At the DFT-r2SCAN level, In5Ga2P3As4 (R3m, No. 160) shows an average volume per atom of 26 Å³ per atom.

At the DFT-r2SCAN level, Fe3Ni4Ga (P4/mmm, No. 123) (remark: without LO-TO splitting) shows a maximum zone-center phonon frequency (no LO-TO splitting) of 296 1/cm.

At the r²SCAN+rVV10 level, Sr2InSnN (P21/m, No. 11) shows an absorptive part of the interband relative permittivity at 3 eV of 11 and an absorptive part of the interband relative permittivity at 5 eV of 5.0.

According to DFT-r2SCAN, strontium hafnium oxide (Cmcm, No. 63) (-1.5% biaxial strain in the (001) plane) (remark: without LO-TO splitting) has a maximum zone-center phonon frequency (no LO-TO splitting) of 744 1/cm.

At the DFT-PBEsol level, InGaAl2N4 (R3m, No. 160) (remark: without LO-TO splitting) shows a maximum zone-center phonon frequency (no LO-TO splitting) of 766 1/cm.

At the r²SCAN+rVV10 level, Cs2PuBr4Cl2 (C2/m) shows a distance to the convex hull of 6 meV atom⁻¹, an E_coh per atom of 3.58 eV per atom, a density of 4.79 g/cm3 and a ΔEf with SOC of -2.059 eV per atom.

At the r²SCAN+U level, BaAg2NiF6 (P21/c) shows an elastic stiffness constant C46 of 7.0 GPa.

At the DFT-r2SCAN level, Sc3ZrN4 (Cmmm, No. 65) shows a current spin polarization (I_maj − I_min)/(I_maj + I_min) of 0.00 %, a min. plasma freq. over all directions of 4.91 eV, a maximum directional plasma frequency ωp,max of 5.14 eV, a ρλ product of 16.7 10⁻¹⁶ Ω m², a best-axis ρλ product of 16.2 10⁻¹⁶ Ω m² and a resistivity scaling figure of merit ρ0 × λ (worst axis) of 17.7 10⁻¹⁶ Ω m².

According to DFT-r2SCAN, low-pressure magnesium boronitride has a lowest q = 0 optical phonon frequency ν_opt (minus sign if imaginary) of 52.60 1/cm, an orientationally averaged electronic relative permittivity εr,∞ of 3.836 and a long-wavelength index of refraction (isotropic average) of 1.958.

According to DFT-r2SCAN, TaPd12Ga3 (P4/mmm) has a calculated band gap with SOC of 0.00 eV.

According to r²SCAN+rVV10, cadmium indium selenide (I-42m, No. 121) has a density of 5.49 g/cm3, an energy above the lowest-energy combination of other phases of -24 meV atom⁻¹ and an E_coh per atom of 3.19 eV per atom. As measured, CdIn2Se4 (tetragonal pseudocubic, P-42m) has a density of 5.54 g/cm³.

At the DFT-r2SCAN level, the S 2p core level of ScPS4 (P-1) (reference: 2H-TaS2, in space group 194) shows a binding energy with respect to the top of the valence band of 160.96 eV, a core-level binding energy shift of 0.15 eV, a core-level shift excluding final-state screening of -0.65 eV and a screening contribution to ΔEB of 0.81 eV.